First-principles data

At the SCAN level, tetragonal Ga1 Hg1 In1 Te4 (space group I-4) shows a unit cell volume of 467.3 Å³, a number of formula units Z of 2 and a volume per atom of 33.38 Å³. According to WC, KSrHgBi (space group F-43m) has a unit-cell volume (16 atoms) of 528.5 Å³. At the PET-OMat-S (machine-learned potential) level, tetragonal Sc1 Si4 Ti1 Zr4 (space group P4/m) shows a unit cell volume of 182.9 Å³, a number of formula units Z of 1 and a volume per atom of 18.29 Å³. At the HSE06 level, monoclinic F3 Mn1 (space group C2/c) shows a cell volume of 218.2 Å³ and a number of atoms in the cell of 16. According to r²SCAN, rhombohedral Sn1 Te1 Th2 (space group R-3m) has a conventional cell volume (hexagonal axes) of 390.8 Å³, a number of formula units Z of 3 and a volume per atom of 32.57 Å³. According to r²SCAN, tetragonal Ba1 Hf2 La1 O6 (space group P4/mmm) has a cell volume (Z = 1) of 142.8 Å³. According to r2SCAN+SOC, LaLu2Cu (space group P4mm) has a unit-cell volume of 106.1 Å³, a number of atoms in the cell of 4 and a volume per atom of 26.53 Å³. At the r²SCAN level, cubic Ba1 S4 Sr3 (space group Pm-3m) shows a cell volume of 233.0 Å³, a number of formula units Z of 1 and a volume per atom of 29.12 Å³. According to r²SCAN, BaAgO2 (space group P4/mmm) has a unit cell volume (4 atoms) of 66.97 Å³. According to r2SCAN+D3(BJ)-ATM, BaSrSeSO8 (space group P3m1) has a volume of the conventional unit cell (Z = 1) of 211.6 Å³ and a volume per atom of 17.63 Å³. According to PET-MAD-S 1.6 (machine-learned potential), tetragonal Al2 Ga1 La1 Pt1 (space group I4mm) has a unit-cell volume of 200.4 Å³ and a number of atoms in the cell of 10. According to PBEsol, AuInSn (space group P63mc) has a unit-cell volume (Z = 2) of 142.5 Å³. At the SevenNet-l3i5 (machine-learned potential) level, Rh2NiCuAl4 (space group Amm2) shows a volume of the unit cell of 210.8 Å³, a number of atoms in the cell of 16 and a volume per atom of 13.18 Å³. According to r²SCAN, tetragonal Ca1 In15 Mg4 (space group P4/mmm) has a cell volume V (20 atoms) of 491.6 Å³. At the PBEsol level, CuAu-ordered InGaSb2 shows a unit-cell volume of 126.1 Å³ and a number of formula units Z of 1. According to CHGNet 0.3.0 (machine-learned potential), Sn2BiTaO6 (space group I4/m) has a conventional cell volume (Z = 2) of 304.9 Å³.